Calculated properties

Li(NH3)I (Cmc21) by r2SCAN+rVV10 shifted to the HSE06 gap => long-wavelength index of refraction 1.71, electronic dielectric constant 2.92, RI at 589 nm 1.74, optical birefringence (λ → ∞) 0.035, Δn(589 nm) 0.038, V<sub>d</sub> 31
BaY<sub>3</sub>(BO<sub>3</sub>)<sub>4</sub> (R32, rhombohedral) by r²SCAN => volume magnetization μ<sub>0M</sub> 0.044 T, spin polarization P at the Fermi energy -99 %
LuCoO<sub>3</sub> perovskite by r2SCAN+U => hole eff. mass (a direction) 3.9 mₑ, hole effective mass along [001] 8.3 mₑ, m<sub>h</sub>* along b 9.9 mₑ
Nb2Se9 (P-1) by r2SCAN+SOC (remark: The undoped crystal's own electrons and holes change the coefficient by 10 μV/K or more up to 10¹⁸ per cm³ at 600 K and up to 10¹⁹ at 900 K, and the second set's often at heavier doping and lower temperature too. Those values, of which some even have their sign reversed, hang on the gap, and on giving electrons and holes the same relaxation time. r2SCAN usually makes a gap too narrow. HSE06 gives these bands a gap of 1.48 eV) => undoped Seebeck coefficient at 600 K -530 μV K⁻¹, undoped Seebeck coefficient at 900 K -396 μV K⁻¹
MgLaNi<sub>2</sub>Si<sub>2</sub> (P-3m1, trigonal) by PBEsol => elastic modulus C<sub>33</sub> 177.1 GPa, elastic modulus C<sub>44</sub> 60.09 GPa, ħω_p (directional average) 4.327 eV, ab-plane unscreened plasma frequency 4.689 eV, c-axis Drude plasma frequency 3.490 eV, ρ<sub>0λ</sub> averaged over transport directions 12.12 10⁻¹⁶ Ω m²
AgMg<sub>2</sub>InS<sub>4</sub> (I-42m, tetragonal), at 300 K by r²SCAN => κ<sub>lat</sub> (a axis) 3.5 W m-1 K-1, LTC along the b-axis 3.5 W m-1 K-1, phonon thermal conductivity parallel to c 2.3 W m-1 K-1
Gd<sub>2</sub>Ag<sub>2</sub>In (P4/mbm, tetragonal) by HSEsol => min. optical phonon freq. at Γ (imag. as negative) 53.93 cm^-1
CdZn<sub>2</sub>Te<sub>3</sub> (Cc, monoclinic) by r2SCAN+rVV10 => highest phonon frequency ω<sub>max</sub> 200 cm^-1, highest LO phonon frequency at Γ 200 cm^-1, arithmetic mean of the phonon frequencies 119 cm^-1, Debye temp. (from avg. phonon frequency) 228 K, largest frequency gap in the phonon band structure 8 cm^-1, zero-point vibrational energy (ZPVE) 22.1 meV per atom
Sn<sub>2</sub>GeSe<sub>6</sub> (R-3, rhombohedral) by r2SCAN+rVV10 => effective mass of electrons 0.32 mₑ
K<sub>2</sub>BiInBr<sub>6</sub> (R3, rhombohedral) by r2SCAN+rVV10 => effective mass of electrons 0.84 mₑ
Ba<sub>2</sub>MnO<sub>3</sub> (C2/c, monoclinic) by r2SCAN+U => average Ba vibrational frequency ω<sub>av</sub> 101 cm^-1, average Mn vibrational frequency ω<sub>av</sub> 212 cm^-1, average O vibrational frequency ω<sub>av</sub> 304 cm^-1
Na<sub>2</sub>Cu<sub>2</sub>Si<sub>4</sub>O<sub>11</sub> (P-1, triclinic) by r2SCAN+U => Si–O nearest-neighbor distance 1.59 Å, Cu–O nearest-neighbor distance 1.92 Å, Na–O nearest-neighbor distance 2.29 Å